{"formula": "VNiPd14", "sg": "P4/mmm", "xc": "r2SCAN", "spin polarisation of current [%]": 10}
{"formula": "K₃CrNp₃S₈", "sg": "R3̄m", "xc": "r²SCAN+rVV10", "spin polarisation of current [%]": 100}